Computed values

rhombohedral ZrSnO3 (#148) / r2SCAN and r2SCAN+rVV10 / static dielectric constant 16
cubic BiPdF6 (#225) / r²SCAN / Curie temperature 348 K / mean field temperature 404 K / Curie Weiss temperature 404 K
triclinic K2CoCr4O14·2H2O (#2) / r2SCAN+U / other spins edge below the valence band top 0.33 eV / other spins edge above the conduction band bottom 0.01 eV
Pd, (110) slab, top layer Pd, then Pd / r²SCAN / outer atoms move out from slab middle (Pd) -0.10 Å